First-principles data

| formula | case | theory | remark | result |
|---|---|---|---|---|
| non-crystalline Ge33.33O66.67 | N at the O position (N(O)), averaged over sites, EF = E_VBM, relative to N2 and O2 molecules | r²SCAN | the same calculation in HSE06 failed its lab check; a learned potential made the glass | defect formation energy (q = +1) 3.97 eV; defect formation energy (q = 0) 4.54 eV; defect formation energy (q = -1) 6.81 eV |
| non-crystalline Zr16.67Si16.67O66.67 | Fe at the Si position (Fe(Si)), averaged over sites, EF = E_VBM, chemical potentials from bcc Fe and elemental Si | r²SCAN | the same calculation in HSE06 failed its lab check; a learned potential made the glass | defect formation energy (q = +1) 5.19 eV; defect formation energy (q = 0) 5.51 eV; defect formation energy (q = -1) 6.71 eV; defect formation energy (q = -2) 9.86 eV; defect formation energy (q = -3) 14.51 eV |